Computed values

Calculations on B2 Pd3 Pt1 (Pm) with r²SCAN yield a shear modulus of elasticity of 45.9 GPa, an E-modulus of 128 GPa, a Poisson's coefficient ν of 0.39, a ρ_calc of 11.6 g/cm3, a bulk modulus −V(∂P/∂V) of 194 GPa and a universal anisotropic index of 2.2.

With r2SCAN+rVV10, we obtain for tantalum ditelluride (20-1) (C2/m) on a zirconia(101) (P4_2/nmc) substrate a shortest interatomic distance across the interface of 3.20 Å and a dipole-induced potential shift at the interface of -0.49 eV.

With r²SCAN, we obtain for Cu1 F6 Sn1 (P-1) a total magnetic moment per atom of 0.0 μB/atom.

With r²SCAN, we obtain for the (100) face of C1 Co1 Mn1 Si2 Y2 (Cm) (top layer Y, then C, Y and Si) a work function φ of 2.8 eV.

Calculations on Ag3 As2 Rb3 (R-3m) with GGA-PBEsol yield an average electron effective mass of 0.30 m₀.

With GGA-PBEsol, we obtain for Al1 Ga1 N4 Sc2 (P3m1) (remark: without LO-TO splitting) an ω_max(Γ) of 739 cm-1.

With r²SCAN, we obtain for Pt3 Sn2 (Cmcm) a DOS at the Fermi level (SOC included) of 0.37 per eV per atom.

With r2SCAN+rVV10 shifted to the HSE06 gap, we obtain for Br8 Ge2 Pu1 Rb1 (P-1) a refractive index extrapolated to infinite wavelength of 1.89, an ε_inf of 3.58, an index of refraction at 589 nm of 1.94, a long-wavelength refractive-index anisotropy of 0.117, a birefringence at a wavelength of 589 nm of 0.138 and an Abbe coefficient of 24.

With r²SCAN, we obtain for Ca3Pd9B2Bi (P-3m1) an average interband dielectric loss factor ε″ over the 800–2500 nm band of 44.

Calculations on the (001) face of Gd5 O24 Y11 (P1) (top layer GdO3, then Gd2YO3, from the bulk band edges) with r²SCAN yield a valence band maximum below the vacuum level of 4.8 eV.

Calculations on CeHBrCl (P-6m2) with r2SCAN+rVV10 yield an energy above the ground-state hull of 1 meV atom⁻¹, a cohesive energy of the solid of 4.28 eV/atom and a ρ_calc of 4.58 g/cm3.

Calculations on La4 N2 S1 Se2 (C2/m) with r²SCAN yield an energy above the ground-state hull of 21 meV atom⁻¹, a cohesive energy of the solid of 5.84 eV/atom and a ρ_calc of 5.79 g/cm3.

Calculations on Ba1 Ge1 Si1 (Pmmm) with HSE yield a calculated bandgap of 0.0 eV.

Calculations on As1 O1 Ru1 Sm1 (P4/nmm) with r²SCAN yield a mean Sm Bader volume of 16.4 Å³, a mean Ru Bader volume of 17.9 Å³, a mean As Bader volume of 20.8 Å³ and a mean O Bader volume of 13.0 Å³.

Calculations on a sheet of Zr2SeTe3 (P-3m1) (1 layer) with rVV10 yield a cleavage energy Ecl of 0.4 J/m2.

With r²SCAN, we obtain for GdMoO5 (P21/c) a dE_g/dP of 27.1 meV/GPa, a calculated bandgap volume deformation potential αV of -1.82 eV, a calculated rate of change of the minimum vertical gap with the natural logarithm of volume of -3.00 eV, a log-log slope of magnetic moment versus volume of 0.01 and a bulk modulus −V(∂P/∂V) of 67.1 GPa.